Calculated properties

cubic ZnSe(110) covered by trigonal BaMg2As2(0001) by r2SCAN+rVV10 -> W_sep 0.700 J/m², minimum distance across the interface d_min 2.50 Å, interface dipole -1.32 eV
rhombohedral SnSb2Te4(0001) covered by ε-GaSe(0001) by r2SCAN+rVV10 -> W_sep 0.22 J/m², minimum distance across the interface d_min 3.74 Å, interface dipole -0.02 eV
F-43m InP(110) on I-42d CuAlTe2(110) by r2SCAN+rVV10 -> W_sep 1.37 J/m², closest atomic contact across the interface 2.22 Å, interface dipole -0.08 eV
cubic Ir3Ge7(100) covered by cubic YSe(100) by r2SCAN+rVV10 -> W_sep 1.95 J/m², minimum distance across the interface d_min 2.54 Å, Φ(YSe) − Φ(Ir3Ge7) -1.45 eV
F-43m ZnS(111)A on P-3m1 Nd2O3(0001) by r2SCAN+rVV10 -> W_sep 1.27 J/m², minimum distance across the interface d_min 2.03 Å, interface dipole 0.559 eV
tetragonal ZrAl3(001) covered by bct In(101) by r2SCAN+rVV10 -> W_sep 1.93 J/m², minimum distance across the interface d_min 2.89 Å, Φ(In) − Φ(ZrAl3) -0.240 eV
LaScO3(100) with a Ru(0001) overlayer by r2SCAN+rVV10 (remark: this method failed a lab check: a work of adhesion's change between two substrates) -> W_sep 1.76 J/m², Wad (capped at 2γ_metal) 1.76 J/m², Young contact angle θY 117 deg
tetragonal Ca4As2O(001) covered by tetragonal LaOBr(001) by r2SCAN+rVV10 -> W_sep 0.262 J/m², minimum distance across the interface d_min 3.30 Å, interface dipole -0.119 eV
Ni(001) on HfO2(001) (tetragonal zirconia structure) by r2SCAN+rVV10 (remark: this method failed a lab check: a work of adhesion's change between two substrates) -> W_sep 1.60 J/m², Wad (capped at 2γ_metal) 1.60 J/m², Young contact angle θY 117 deg
tetragonal HfSiS(001) covered by monoclinic MoTe2(001) by r2SCAN+rVV10 -> W_sep 0.30 J/m², minimum distance across the interface d_min 3.45 Å, Φ(MoTe2) − Φ(HfSiS) -0.18 eV
β-BaO2H2(001) covered by triclinic HfZrO4(101) [baddeleyite (-101)] by r2SCAN+rVV10 -> W_sep 1.34 J/m², minimum distance across the interface d_min 1.84 Å, interface dipole 2.12 eV
I4/mmm ZrH2(101) on R32 Ga7Te10(01-12) by r2SCAN+rVV10 (remark: this method failed a lab check: work of separation) -> W_sep 1.19 J/m²
tetragonal ZnGeAs2(101) covered by tetragonal AgInS2(101), fit 2 by r2SCAN+rVV10 -> W_sep 0.84 J/m², closest atomic contact across the interface 2.32 Å, interface dipole 0.85 eV
tetragonal Sr4As2O(101) covered by orthorhombic Ag2BaSnSe4(010) by r2SCAN+rVV10 -> W_sep 0.65 J/m², minimum distance across the interface d_min 2.45 Å
SiC(110) [F-43m] covered by rhombohedral KDyS2(10-14) by r2SCAN+rVV10 -> W_sep 1.35 J/m², minimum distance across the interface d_min 2.30 Å, interface dipole -2.00 eV
trigonal SrMg2N2(10-11) covered by B2 NdZn(110) by r2SCAN+rVV10 (remark: this method failed a lab check: work of separation) -> W_sep 1.01 J/m²